formula, space group, theory, result
HgGeN₂, "Pna2₁, No. 33", Boltzmann equation in r2SCAN, coherence fraction κ_C/(κ_P + κ_C) at room temperature from r2SCAN BTE calculations 3.03 %; ratio of maximum to minimum directional lattice thermal conductivity at room temperature from the Boltzmann transport equation with the r2SCAN functional 1.11; r2SCAN BTE phonon thermal conductivity κ_ph in the direction of poorest heat conduction at room temperature 4.09 W/mK; mean phonon Γ/ω at room temperature (r2SCAN BTE) 1.29 %; mean κ_lat at room temperature obtained by solving the phonon Boltzmann equation with r2SCAN force constants 4.38 W/mK
CrTiN, "P4/nmm, No. 129", r2SCAN, interband part of Im ε(ω) at a photon energy of 3 eV 13; interband part of Im ε(ω) at a photon energy of 5 eV 10
BaAuIn₂Sn, "I4mm, No. 107", r2SCAN, plasma energy 4.46 eV; root-mean-square Fermi velocity 8.09 ×10⁵ m/s; ρ_0 × λ 21.4 ×10⁻¹⁶ Ω m²; smallest intraband plasma frequency 3.30 eV; maximum Drude plasma frequency 4.94 eV; best-axis ρλ 17.6 ×10⁻¹⁶ Ω m²
Ca₄CrV₃O₁₂, "P1̄, No. 2", r2SCAN+U, max. atomic moment 2.30 Bohr magnetons; volume magnetization μ_0M 0.00 T; magnetic energy difference ΔE = E_other − E_FM (lowest-energy other order) -12.4 meV per magnetic atom